With r2SCAN, we obtain for Ce4Rh12Si in Im-3m a PDOS(E$_{F}$) of cerium 5d orbitals per eV per atom of Ce of 0.36, a PDOS(E$_{F}$) of cerium 4f orbitals per eV per atom of Ce of 0.47, a PDOS(E$_{F}$) of rhodium 4d orbitals per eV per atom of Rh of 0.94 and a PDOS(E$_{F}$) of silicon 3p orbitals per eV per atom of Si of 0.15.